First-principles data

According to r2SCAN, F$_{6}$PdRb$_{2}$ in Fm$\bar{3}$m, no. 225 has a specific heat c$_{v}$ at 298 K of 0.491 kJ/(kg K).